When Li2Th2Si3 in Cmcm is calculated with r²SCAN, the net magnetic moment is 0.00 μB per formula unit.
We ran r²SCAN on Nb2(PO4)3 in Pbcn and found that its net magnetic moment per f.u. is 1.00 Bohr magnetons.
We ran r2SCAN+rVV10 on Fr2CeI4Br2 in Imm2 and found that its magnetic moment is 0.00 μB per formula unit.
We ran r2SCAN+rVV10 on Na3Ag4Te4 in P4mm and found that its magnetic moment per formula unit is 0.00 μB.
When Ag14Co2O9 in P-3 is calculated with PBE+U (remark: another spin order may be lower), the net magnetic moment per f.u. is 6.45 Bohr magnetons.
When SmAu2Si2 in I4/mmm is calculated with SCAN+rVV10 (remark: other calculations of this phase find no net moment), the total magnetic moment per formula unit is 5.67 μB.
We ran r²SCAN on Li2TiWN4 in Pc and found that its magnetic moment is 0.00 μB per formula unit.
We ran HSE03 on SbVS4 in C2/m (remark: other calculations of this phase find no net moment) and found that its total magnetic moment is 1.95 μB per formula unit.